Computed values

wurtzite-stannite Cu2HgSiS4 | DFT (r2SCAN) | magnetic moment per formula unit: 0.00 μB